Computed values

Calculations on AsN₉ in R3̄, rhombohedral with HSE06+D3 yield a unit cell volume (hexagonal axes, Z = 6) of 941.5 Å³.